Calculated properties

hybrid DFT (HSE06) run on semseyite (Pb₉Sb₈S₂₁), +2.25% shear strain between [100] and [010] finished: nearest-neighbor distance averaged over all atoms = 2.536 Å, minimum first-shell distance around S = 2.394 Å, longest S–X distance (X = first-shell neighbor) = 3.301 Å
DFT (r2SCAN) run on YGaN₂ (#160), on the lattice of ScGaN2 finished: nearest-neighbor distance averaged over all atoms = 1.969 Å, average distance from the Y site to its 4 nearest neighbors = 2.125 Å
DFT (r2SCAN) run on ScZrZn2 (P4/mmm), (110) surface, 11.5 Å film finished: nearest-neighbor distance averaged over all atoms = 2.816 Å, film thickness (nucleus to nucleus) = 9.558 Å, closest atom–atom distance = 2.761 Å
hybrid DFT (HSE06) run on B4 ZnO, +3% shear strain between [1-100] and [11-20] finished: nearest-neighbor distance averaged over all atoms = 1.977 Å, minimum first-shell distance around Zn = 1.977 Å, longest Zn–X distance (X = first-shell neighbor) = 1.987 Å
DFT (r2SCAN) run on IrBiSb (100) surface (#14), 6.1 Å film finished: nearest-neighbor distance averaged over all atoms = 2.596 Å, film thickness (nucleus to nucleus) = 4.155 Å, closest atom–atom distance = 2.551 Å
DFT (r2SCAN) run on double perovskite La₂FeCoO₆ (#148), -2.25% uniaxial strain along [0001], other dimensions held finished: nearest-neighbor distance averaged over all atoms = 2.021 Å, minimum first-shell distance around La = 2.434 Å, longest La–X distance (X = first-shell neighbor) = 2.708 Å
hybrid DFT (HSE06) run on InGa₂B₂P₅ (112̄0) surface (#160), 3.6 Å film finished: nearest-neighbor distance averaged over all atoms = 2.062 Å, film thickness (nucleus to nucleus) = 2.703 Å, closest atom–atom distance = 1.854 Å
hybrid DFT (HSE06) run on Ca₃Ga₂O₆ (101) surface (#139), 3.7 Å film finished: nearest-neighbor distance averaged over all atoms = 1.996 Å, film thickness (nucleus to nucleus) = 3.316 Å, closest atom–atom distance = 1.847 Å